1. rhombohedral InGa$_{3}$O$_{6}$ (R3, No. 146): r2SCAN unit cell volume (hexagonal axes) 310.5 Å³, number of formula units Z 3
2. stannite Cu$_{2}$MnGeSe$_{4}$: r2SCAN unit cell volume (16 atoms) 357.0 Å³